Calculations on rhombohedral CuPtZn6 (space group #166) with r2SCAN (remark: elastically unstable) yield a second-order elastic constant C11 of 210 GPa, a second-order elastic constant C12 of 104 GPa, a second-order elastic constant C13 of 75.5 GPa, a second-order elastic constant C33 of 246 GPa, a second-order elastic constant C44 of 23.8 GPa and a second-order elastic constant C14 of -40.6 GPa. With r2SCAN+rVV10, we obtain for C2/m As2Te3(001) on P-3m1 BaMg2Bi2(10-11) a work of interfacial separation of 0.50 J/m2 and a shortest distance across the interface of 2.90 Å.